crystal  symmetry  method  remark  total spin moment per formula unit [μB]
Mg3Pt3Au2B  P-62m, hexagonal  r2SCAN  -  0.00
Fe3CoPtNi  P4mm  r2SCAN  another spin order may be lower  11.81
VMo2O8  P-3m1, trigonal  LDA  another spin order may be lower  0.85
TaMoO4  Cmmm, orthorhombic  r2SCAN  -  0.00
TiNi (titanium nickelide)  R3m, rhombohedral  r2SCAN  -  0.00
MnFePd6  P4/mmm  r2SCAN  -  9.3
Cr5Te8  P-3m1  PBE  -  14.31
Bi2Ge2O7  C2/m  r2SCAN  -  0.00